cubic Ba2MgCl6 in Fm-3m by r2SCAN+rVV10 → formation enthalpy -2.7 eV atom⁻¹